Calculated properties

Sm2Mo2O7 in I41/a by r2SCAN+U => Curie temperature without 4f moments 154 K, mean field temperature without 4f moments 234 K, Curie Weiss temperature without 4f moments 234 K, magnon bandwidth 87 meV, spin wave stiffness 137 meV Å², exchange stiffness 1.6 pJ/m